First-principles data

compound; symmetry; functional; remark; result
Nb2Si; Fm-3m, No. 225; rev-vdW-DF2; -; "unit cell volume 220.7 Å³; number of atoms in the cell 12"
CoNiGe2Si2; R-3m, No. 166; PBEsol; -; "unit cell volume (hexagonal axes) 246.5 Å³; number of formula units Z 3"
SrPdCuAsSb; P4/nmm; MS-B86bl; -; unit cell volume (Z = 2) 210.4 Å³
Eu4La3Pt4Ni12; I-42m; PBE+U; -; unit cell volume (Z = 2) 821.1 Å³
HfSnO4; P21/c; PBEsol; -; "unit cell volume 148.4 Å³; number of atoms in the cell 12"
monoclinic HfO2; P21/c; optB86b-vdW; -; "unit cell volume 138.5 Å³; number of atoms in the cell 12; volume per atom 11.54 Å³"
RhSn2; I4/mcm; HSE12s; -; "unit cell volume 231.3 Å³; number of atoms in the cell 12"
BaZnGa2Si; Imm2, No. 44; r2SCAN; -; "unit cell volume 214.0 Å³; number of atoms in the cell 10"
SrZn2P2; P-3m1; LDA; -; "unit cell volume 96.18 Å³; number of atoms in the cell 5"
In4PN3; P-43m; PBE; -; unit cell volume (8 atoms) 147.1 Å³
Ga4AlN2As3; Cm, No. 8; PBEsol; -; "unit cell volume 357.4 Å³; number of formula units Z 2"
Ir3Ga2Al; P4/mmm, No. 123; PBEsol; -; unit cell volume (6 atoms) 81.83 Å³
CsLiZnF6; P-31c, No. 163; r2SCAN; -; "unit cell volume 293.8 Å³; number of formula units Z 2; volume per atom 16.32 Å³"
Ti3In; I4/mmm; r2SCAN; -; "unit cell volume 146.0 Å³; number of formula units Z 2"
WTi2VC4; Pmm2, No. 25; r2SCAN; -; "unit cell volume 82.51 Å³; number of atoms in the cell 8; volume per atom 10.31 Å³"
VMo2; C2/m, No. 12; r2SCAN; -; unit cell volume (12 atoms) 177.4 Å³
SrAg3As2; P-3m1; r2SCAN+rVV10; -; "unit cell volume 127.1 Å³; number of formula units Z 1; volume per atom 21.18 Å³"
Be2Mg3Se5; R3m, No. 160; MACE-MPA-0 (machine-learned potential); -; "unit cell volume (hexagonal axes) 692.0 Å³; number of formula units Z 3; volume per atom 23.07 Å³"
Pd4GeSi; P-6, No. 174; PET-OMAD-S (machine-learned potential); -; "unit cell volume 257.8 Å³; number of formula units Z 3; volume per atom 14.32 Å³"
Au2Ga2S3Te; C2, No. 5; PBEsol; -; "unit cell volume 364.4 Å³; number of formula units Z 2; volume per atom 22.77 Å³"
V5Ru2Pt3; P4/mmm; r2SCAN; -; "unit cell volume 140.7 Å³; number of formula units Z 1; volume per atom 14.07 Å³"
Ca2CdSe2F2; P-4m2, No. 115; PET-MAD-S 1.6 (machine-learned potential); -; unit cell volume (Z = 1) 140.3 Å³
MnZn2; P4/mmm; PET-OMat-S (machine-learned potential); not the ground state; "unit cell volume 51.52 Å³; number of atoms in the cell 3"
FrSiON; Cmce; r2SCAN+D4; -; "unit cell volume 665.3 Å³; number of formula units Z 8"